formula; space group; theory; formation energy relative to the convex hull [meV atom⁻¹]; energy of cohesion [eV per atom]; N(EF) [per eV per atom]; bare Sommerfeld coefficient [mJ/(mol K²)]; crystal density [g/cc]
Y2GaSi2; C2/m; DFT-r2SCAN; 47; 4.84; 0.37; 4.40; 4.89
ScMg3Zr3; No. 176; DFT-r2SCAN; 75; 3.71; 0.83; 13.65; 4.07